DFT results

DFT-r2SCAN run on RhAuZn2 (space group P4/mmm) finished: resistivity × MFP, worst axis = 23.4 ×10⁻¹⁶ Ω m²
DFT-r2SCAN run on Ca5Ni2Sb (space group I4/mcm) finished: resistivity × MFP, worst axis = 84.6 ×10⁻¹⁶ Ω m²
DFT-r2SCAN run on Zr3Cu4Zn2 (space group P-3m1) finished: resistivity × MFP, worst axis = 21.8 ×10⁻¹⁶ Ω m²
DFT-r2SCAN run on TiPdCu2 (space group Pmmn) finished: resistivity × MFP, worst axis = 19.5 ×10⁻¹⁶ Ω m²
DFT-r2SCAN run on Sr3AuGa3Ge2 (space group P-62m) finished: resistivity × MFP, worst axis = 45.4 ×10⁻¹⁶ Ω m²
DFT-r2SCAN run on La2MgCo2 (space group Immm) finished: resistivity × MFP, worst axis = 42.8 ×10⁻¹⁶ Ω m²
DFT-r2SCAN run on Y3Cu2Ag (space group P4/mmm) finished: resistivity × MFP, worst axis = 14.8 ×10⁻¹⁶ Ω m²
DFT-r2SCAN run on TaRu5 (space group Cmmm) finished: resistivity × MFP, worst axis = 9.24 ×10⁻¹⁶ Ω m²
DFT-r2SCAN run on ScAu3 (space group Pmmn) finished: resistivity × MFP, worst axis = 21.9 ×10⁻¹⁶ Ω m²
DFT-r2SCAN run on Ni2Pt (space group C2/m) finished: resistivity × MFP, worst axis = 7.35 ×10⁻¹⁶ Ω m², spin polarization P of the electric current = 30 %
DFT-r2SCAN run on Sc3Pt2Zn3 (space group P-62m) finished: resistivity × MFP, worst axis = 20.3 ×10⁻¹⁶ Ω m²
DFT-r2SCAN run on YAu7Ga5 (space group Imm2) finished: resistivity × MFP, worst axis = 27.7 ×10⁻¹⁶ Ω m²